DFT results

CmB3O6 (space group #15) was studied in HSE06, where its calculated lowest direct bandgap equals 6.92 eV and its calculated E_gap with SO coupling equals 6.26 eV.

Within HSE06, WNbVCrC3 (space group Pm) is found to have a calculated Eg of 0.0 eV.